r²SCAN+rVV10 run on AuSnSe4 (C2/m) finished: CIELAB lightness = 80, a* value = 0.00, yellowness (b*) = 7, colour coordinate C* (CIELAB) = 7
DFT-r2SCAN run on PdPt3Cu6 (No. 11) finished: calculated E_gap with SO coupling = 0.00 eV
DFT-r2SCAN run on Ti3ZnC (No. 63) finished: volume-normalized absorption cross section of a small nanosphere in water (400–700 nm) = 16 μm²/μm³, volume-normalized absorption cross section of a small nanosphere in water (700–1350 nm) = 5.7 μm²/μm³
r²SCAN+SOC run on AgCd2InS4 (I-42m), electrons finished: maximum PF/τ at 300 K = 1.5 ×10¹⁰ W/(m K² s), maximum PF/τ at 600 K = 4.2 ×10¹⁰ W/(m K² s), maximum PF/τ at 900 K = 7.5 ×10¹⁰ W/(m K² s)
r²SCAN+rVV10 run on Cs3LiTh2Se6 (No. 12) finished: DOS-weighted average of E − E_VBM over occupied Se 4p states = -1.00 eV
DFT-HSE06 run on HgCd7Te8 (No. 216), Te 3d5/2 core electrons finished: binding energy relative to the valence band maximum = 568.87 eV
DFT-HSE06 run on Si2CSn (No. 25), at 1.5 GPa (remark: doubtful: the average over energy may be far from the value at the Fermi level itself, and can even change the other way) finished: N(E) within ~0.2 eV of E_F = 0.313 states/eV per atom
DFT-r2SCAN run on CuAg2In2 (No. 15) finished: interband imaginary permittivity ε″ at 3 eV = 7.0, interband imaginary permittivity ε″ at 5 eV = 2.7